SevenNet-0 (machine-learned potential) gives D019 SnV3 a cell volume V of 125.1 Å³ and a number of formula units Z of 2.